First-principles data

Bi3Pd3Y (P3, trigonal) | r2SCAN+rVV10 | volume of the conventional unit cell (63 atoms): 1506 Å³
Al3CuCo4 (R-3m, rhombohedral) | SevenNet-l3i5 (machine-learned potential) | volume of the conventional unit cell (hexagonal axes): 274.3 Å³ | number of formula units Z: 3